Calculated properties

crystal, space group, case, theory, result
RhMgY2O6, R3, -, r²SCAN, electron mass m* in the basal (ab) plane 4.9 mₑ; electron effective mass along the c axis 9.2 mₑ
CuCoF6, C2/m, -, r2SCAN+U+rVV10, theoretical smallest valence-to-conduction band separation at the same k-point 1.63 eV
NaSmCoWO6, P21, at 600 K, r2SCAN+U, 50% thermal conductivity accumulation frequency 50 cm^-1; 90% thermal conductivity accumulation frequency 171 cm^-1
MgCaK2H6, Fm-3m, -, r²SCAN, energy separation between the two highest valence bands 0.00 eV